First-principles data

## Sc4HfTaCo6 in I4/mmm
DFT-PBEsol results
conventional cell volume (Z = 2): 352.3 Å³

## C₂MoReTe₂ in P2/m
DFT (LDA) results
conventional cell volume (Z = 1): 101.7 Å³

## Be₂Hg₂MgS₅ in Imm2
DFT-HSE06 results
conventional cell volume (Z = 2): 402.6 Å³
volume per atom: 20.13 Å³

## Ag₂BeSe₂SnTe₂ in C2
DFT-PBEsol results
conventional cell volume (Z = 2): 423.6 Å³

## CuO in P6₃/mmc
DFT (LDA) results
remark: doubtful: it relaxed to a cell whose proportions differ from the given one's by over 8%
conventional cell volume: 133.9 Å³
number of formula units Z: 6

## CuMgPdSc in F4̄3m
HSE12s results
conventional cell volume (16 atoms): 270.9 Å³
volume per atom: 16.93 Å³

## Li2InGaTe4 in I-4
PET-OMAD-S (machine-learned potential) results
conventional cell volume: 493.6 Å³
number of formula units Z: 2

## PdSnZr in Pnma
DFT-PBEsol results
conventional cell volume: 230.5 Å³
number of atoms in the cell: 12

## CuMg₃O₄ in Pm3̄m
SevenNet-0 (machine-learned potential) results
conventional cell volume: 76.49 Å³
number of formula units Z: 1

## In₂NNi₄Pd₂ in P4/mmm
DFT-r2SCAN results
conventional cell volume: 116.7 Å³
number of formula units Z: 1

## delafossite CrO₂Pd
PBE+U results
conventional cell volume (hexagonal axes, 12 atoms): 139.3 Å³

## AgCa₂Mg in P2₁/m
r²SCAN+D3(BJ) results
conventional cell volume: 226.6 Å³
number of formula units Z: 2

## PbSeSnTe in Pmn2₁
rVV10 results
conventional cell volume (Z = 2): 260.0 Å³

## Br₃Sb in C2/m
PET-MAD-S 1.6+D3(BJ) (machine-learned potential) results
conventional cell volume: 534.1 Å³
number of formula units Z: 4
volume per atom: 33.38 Å³

## AsBi₃Mg₂ in C2
PET-OMat-S (machine-learned potential) results
conventional cell volume (Z = 2): 381.8 Å³
volume per atom: 31.81 Å³

## CuPtRh₂ in I4/mmm
r²SCAN+SOC results
conventional cell volume (Z = 2): 108.9 Å³
volume per atom: 13.61 Å³

## Au₃BaSi in P4/nmm
DFT-r2SCAN results
conventional cell volume (10 atoms): 227.8 Å³

## CRe₂ in P6₃/mmc
optB86b-vdW results
conventional cell volume: 69.48 Å³
number of formula units Z: 2

## HfN in P6₃/mmc
DFT-PBEsol results
conventional cell volume: 47.10 Å³
number of formula units Z: 2
volume per atom: 11.78 Å³

## Cl₆Cs₂Os in Fm3̄m
r²SCAN+rVV10 results
conventional cell volume: 1038 Å³
number of formula units Z: 4

## hexagonal MnO₃Y in P6₃cm
RPBE results
conventional cell volume: 387.6 Å³
number of formula units Z: 6

## Pr11Mn4Hg9 in Cmmm
DFT-PBE results
conventional cell volume (48 atoms): 1280 Å³

## wolframite-type MoNiO₄ in P2/c
DFT-r2SCAN results
conventional cell volume: 126.1 Å³
number of formula units Z: 2

## AlB5N6 in Amm2
PET-OMAD-S+D3(BJ) (machine-learned potential) results
conventional cell volume (24 atoms): 234.1 Å³
volume per atom: 9.755 Å³

## otavite (CCdO₃) in R3̄c
rVV10 results
conventional cell volume (hexagonal axes, 30 atoms): 355.8 Å³

## Be₅Zr in P6/mmm
DFT-PBEsol results
conventional cell volume (Z = 1): 61.29 Å³
volume per atom: 10.21 Å³

## PS₂Ti₂ in R3̄m
rVV10 results
conventional cell volume (hexagonal axes): 272.0 Å³
number of atoms in the cell: 15

## Au₂Ge₇La₄Ni₆Si in I4̄2m
DFT-r2SCAN results
conventional cell volume: 712.0 Å³
number of atoms in the cell: 40
volume per atom: 17.80 Å³

## YAuGe in P63mc
r²SCAN+D3 results
conventional cell volume (Z = 2): 123.4 Å³
volume per atom: 20.56 Å³

## CsCl-type AuMg
DFT-PBEsol results
conventional cell volume (Z = 1): 34.56 Å³

## MoSi₄Ti₅ in P4/m
PET-OMat-S (machine-learned potential) results
conventional cell volume: 150.9 Å³
number of atoms in the cell: 10

## BiGeLa in Cmcm
DFT (LDA) results
conventional cell volume: 322.3 Å³
number of formula units Z: 4